DFT results

VO(OH) (Pnma) was studied in r2SCAN+U+rVV10, where its volume of the unit cell equals 138.9 Å³, its number of atoms in the cell equals 16 and its volume per atom equals 8.680 Å³. Co2Fe2Cr3 (Cm) was studied in PET-OMat-S (machine-learned potential), where its conventional cell volume (14 atoms) equals 158.1 Å³. Within MACE-MPA-0 (machine-learned potential), Hg2Cd4S3Se3 (P3m1) is found to have a volume of the unit cell of 342.2 Å³, a number of formula units Z of 1 and a volume per atom of 28.52 Å³. Within MACE-MPA-0 (machine-learned potential), Fe2Si (P63/mmc) is found to have a unit cell volume of 66.90 Å³ and a number of formula units Z of 2. CdP2 (P63/mmc) was studied in BEEF-vdW, where its unit cell volume (6 atoms) equals 140.1 Å³. Within r2SCAN+rVV10, FeReP (Pnma) is found to have a unit cell volume of 138.5 Å³, a number of atoms in the cell of 12 and a volume per atom of 11.54 Å³. Cs2NaYCl6 (Fm-3m) was studied in DFT-PBE, where its unit cell volume (40 atoms) equals 1295 Å³. WFe2 (Fd-3m) was studied in DFT-PBE, where its unit cell volume equals 295.7 Å³ and its number of atoms in the cell equals 24. cubic LaH3 was studied in DFT-PBE, where its volume of the conventional unit cell (Z = 4) equals 172.8 Å³. BaCP2 (R-3m) was studied in MACE-MPA-0 (machine-learned potential), where its volume of the unit cell (hexagonal axes) equals 400.1 Å³ and its number of formula units Z equals 3. Ga2Zn2Pt9Mn6 (P4mm) was studied in DFT-r2SCAN, where its unit cell volume (19 atoms) equals 285.8 Å³. Within DFT-PBEsol, C15 Cr2Ti is found to have a conventional cell volume (Z = 8) of 311.5 Å³. Within PET-MAD-S 1.6 (machine-learned potential), ZrTiGeSi3 (C2) is found to have a unit-cell volume of 189.6 Å³ and a number of atoms in the cell of 12. Within optB86b-vdW, YReOs2Si2 (Cmmm) is found to have a unit cell volume (12 atoms) of 196.9 Å³. Al5InPAs5 (Cm) was studied in DFT-r2SCAN, where its unit cell volume (24 atoms) equals 558.9 Å³. GaInAg2Te4 (I-4) was studied in r2SCAN+rVV10, where its cell volume equals 509.4 Å³ and its number of formula units Z equals 2. Within DFT-PBE, Ni6FeMn (P4/mmm) is found to have a cell volume V (Z = 1) of 89.99 Å³. MgSr2BN3 (P4/mmm) was studied in DFT-HSE06, where its conventional cell volume (7 atoms) equals 110.9 Å³ and its volume per atom equals 15.84 Å³. OsNaOCl4 (C2/m) was studied in rev-vdW-DF2, where its volume of the unit cell (14 atoms) equals 291.3 Å³ and its volume per atom equals 20.81 Å³. TcO3 (Pm-3m) was studied in DFT-r2SCAN, where its unit cell volume equals 51.96 Å³, its number of formula units Z equals 1 and its volume per atom equals 12.99 Å³. Within DFT-r2SCAN, EuGa3B4O12 (C2) is found to have a cell volume of 387.6 Å³, a number of formula units Z of 2 and a volume per atom of 9.690 Å³. Within PET-OMat-S (machine-learned potential), ordered HgS0.5Te0.5 (R3m) is found to have a cell volume (hexagonal axes) of 763.9 Å³, a number of atoms in the cell of 24 and a volume per atom of 31.83 Å³. ZnSrPF (P4/nmm) was studied in r2SCAN+rVV10, where its unit-cell volume equals 143.0 Å³, its number of atoms in the cell equals 8 and its volume per atom equals 17.88 Å³. vacancy-ordered double perovskite SnCs2Cl6 was studied in mBEEF, where its cell volume V equals 1206 Å³ and its number of atoms in the cell equals 36. Within DFT-PBE, NiFeV6 (Pm-3) is found to have a conventional cell volume of 101.0 Å³, a number of atoms in the cell of 8 and a volume per atom of 12.62 Å³. Within DFT-r2SCAN, Sc5Bi3SbTe (Cm) is found to have a unit cell volume (20 atoms) of 530.6 Å³. Within EAM (force field), Fe3CoPd2 (C2/m) is found to have a unit cell volume (Z = 2) of 153.6 Å³. Within DFT-r2SCAN, L12-ordered Ni3Co is found to have a volume of the unit cell of 42.44 Å³ and a number of formula units Z of 1. D022 Al3Ti (I4/mmm) was studied in MACE-MPA-0 (machine-learned potential), where its volume of the conventional unit cell equals 124.6 Å³, its number of formula units Z equals 2 and its volume per atom equals 15.57 Å³. Sn2Mn3S2 (R-3m) was studied in DFT-PBEsol, where its volume of the unit cell (hexagonal axes, Z = 3) equals 331.9 Å³ and its volume per atom equals 15.80 Å³. cubic V4GaSe8 was studied in DFT-PBE, where its unit cell volume equals 1074 Å³, its number of formula units Z equals 4 and its volume per atom equals 20.65 Å³. Within DFT-HSE06, Hg2Cd2MgTe5 (Imm2) is found to have a volume of the conventional unit cell of 700.4 Å³, a number of formula units Z of 2 and a volume per atom of 35.02 Å³.